Crystal; Symmetry; System; Method; Remark; Result; experimental value
PbAl2(SeO3)4; P1, triclinic; -; r2SCAN; -; volume 13 Å³/atom; -
Cs3SnCl6; P2_1/c, monoclinic; -; r2SCAN+rVV10; -; volume 37 Å³/atom; -
Y2ReC2; Pnma, orthorhombic; -; r2SCAN; metallic, and in good metals electrons carry most of the heat; "bulk over shear modulus 1.64; longitudinal sound speed 5.45 km/s; transverse sound speed 3.16 km/s; mean sound speed 3.51 km/s; Debye temperature 409 K; minimum lattice thermal conductivity 1.0 W/(m K)"; -
Ta3C2; R-3m, rhombohedral; -; r2SCAN; -; "resistivity rise at 300 K 0.43 % per K; resistivity at 77 K 1.8 μΩ cm; resistivity of 8nm wire along best of three axes at 300 K 21 μΩ cm; current weighted mean free path at 300 K 9.5 nm; Drude lifetime at 300 K 12 fs; electronic thermal conductivity by Wiedemann Franz at 300 K 52 W/(m K)"; -
YbPd; Pnma; -; r2SCAN; -; states at the Fermi level 2.11 per eV per atom; -
Li2BaGeSe2S2; C2, monoclinic; -; r2SCAN; -; "mean Bader charge (Li) 0.89 e; mean Bader charge (Ba) 1.49 e; mean Bader charge (Ge) 1.27 e; mean Bader charge (Se) -1.08 e; mean Bader charge (S) -1.19 e"; -
Y2S3; C2/m, monoclinic; -; LAK; -; calculated band gap 2.3 eV; Y2S3 (monoclinic, P21/m): band gap = 2.58 eV
C12H8CdI2N4O; P2_1, monoclinic; -; r2SCAN+rVV10; -; "elastic constant (C11) 15.1 GPa; elastic constant (C12) 9.5 GPa; elastic constant (C13) 5.9 GPa; elastic constant (C22) 16.8 GPa; elastic constant (C23) 13.2 GPa; elastic constant (C33) 39.4 GPa"; -
chalcopyrite CuInTe2(001)/cubic InAs(100) interface, lattice match 2; -; -; r2SCAN+rVV10; -; shortest distance across 2.35 Å; -
6H-ZnS; P6_3mc, hexagonal; Au incorporated on the Zn sublattice (Au_Zn) (site 1 of 3), 1 out of 24; PBEsol+D3(BJ); doubtful: the moment doesn't fit the electron count, so bands are partly filled on this k-mesh; "calculated widest gap near the Fermi level 1.758 eV; calculated gap between filled and empty levels 0.000 eV"; undoped ZnS (6H, P63mc): band gap = 3.84 eV
Hf3SnC2 MAX phase; -; -; r2SCAN; -; bulk modulus 170 GPa; -
SmIrAl6; P4/mmm, tetragonal; -; SevenNet-0 (machine-learned potential); not the ground state; bulk modulus 94 GPa; -
FeS2O6; P-1, triclinic; 300 K; r2SCAN+U; -; isochoric heat capacity 1.93 MJ/(m³ K); -
NaAt; Fm-3m, cubic; -; r2SCAN+rVV10 shifted to the HSE06 gap; -; "refractive index at long wavelengths 1.98; electronic permittivity 3.93; refractive index at 589 nm 2.06; Abbe number 17; onset of direct absorption at 1 per μm 3.43 eV; calculated onset above band gap 0.02 eV"; -
Ca3Mg2V3O12; I4_1/acd, tetragonal; -; HSE06; -; sizes of the largest moments within atomic spheres (V) 0.74 μB; -
Fe2RhPd3; Cmmm, orthorhombic; -; r2SCAN; -; "shear modulus 71.0 GPa; Young's modulus 189 GPa; Poisson ratio 0.33; density 10.5 g/cm³; hydrostatic bulk modulus 190 GPa; universal anisotropy index 1.2"; -
a-As10Ge32.5Se57.5; -; -; r2SCAN+rVV10; "a learned potential made the glass; its conductivities tend to be high"; "Cahill-Pohl minimum thermal conductivity at 300 K 0.30 W/(m K); Cahill-Pohl minimum thermal conductivity at high temperature 0.31 W/(m K); longitudinal speed of sound 2.45 km/s; transverse speed of sound 1.37 km/s"; -
Sc2CuSn; F-43m, cubic; -; r2SCAN; -; lowest optical phonon at the zone centre (negative if imaginary) 50.19 cm⁻¹; -
NaAgS; F-43m; -; PET-MAD-S 1.6+D3(BJ) (machine-learned potential); -; "longitudinal speed of sound in a polycrystal 4.130 km/s; transverse speed of sound in a polycrystal 2.144 km/s; elastic Debye temperature 262.7 K"; -
KZrS2F; P2_1/m, monoclinic; -; the study of doping limits (r2SCAN, against HSE06's band edges); -; "n-type doping limit below the conduction-band bottom -0.41 eV; p-type doping limit above the valence-band top 0.73 eV"; -
Y2CoPdC; P4/mmm; -; r2SCAN; -; volume 18 Å³/atom; -
LaRh2O6; P-31m; -; r2SCAN; -; "energy above hull 62 meV/atom; cohesive energy 5.18 eV/atom; density 6.10 g/cm³"; -
Li2GeS3; Cmc21; -; r2SCAN; -; bulk modulus 29 GPa; -
TlSO2Br; Pmmn; -; r2SCAN+rVV10; -; formation energy -1.0 eV/atom; -